Simulation summary

formula, symmetry, method, result
RhSbSe3, Pnma, r²SCAN shifted to the HSE06 gap, static index of refraction (electronic only) 4.11; electronic contribution to the dielectric constant 16.9; index of refraction n for 589 nm light 5.04; zero-frequency electronic birefringence Δn(0) 0.225; birefringence Δn at 589 nm 1.191; direct absorption edge (α = 1 μm⁻¹) 1.51 eV
C9H14N4NiS4, P-1, r²SCAN+rVV10 shifted to the HSE06 gap, static index of refraction (electronic only) 1.94; electronic contribution to the dielectric constant 3.75; index of refraction n for 589 nm light 2.01; zero-frequency electronic birefringence Δn(0) 0.470; birefringence Δn at 589 nm 0.552; Abbe number 16